compound & space group & theory & result \\
\hline
cubic V2Fe3IrBe2 & Pn-3m & r2SCAN meta-GGA & unit cell volume 173.3 Å³; number of atoms in the cell 16 \\
Na4SO5 & I4 & DFT (PBEsol) & cell volume (20 atoms) 236.1 Å³ \\
cubic ScRuGa2 & Fm-3m & r2SCAN meta-GGA & unit cell volume 244.3 Å³; number of atoms in the cell 16 \\
MgZrZn & P4/nmm & rSCAN & cell volume V 116.7 Å³; number of formula units Z 2 \\
orthorhombic LiMnPaS4 & Imma & r2SCAN meta-GGA & cell volume V (Z = 4) 628.6 Å³; volume per atom 22.45 Å³ \\
triclinic C46H26Br6N8O12 & P-1 & rVV10 & unit-cell volume 1111 Å³; number of atoms in the cell 98 \\
C3H6KNO5 & P21/c & r²SCAN+rVV10 & unit cell volume 618.2 Å³; number of atoms in the cell 64 \\
tetragonal Ba2GeO4 (barium orthogermanate) & I4/mmm & rigid-ion Morse (force field) & unit-cell volume (14 atoms) 204.9 Å³ \\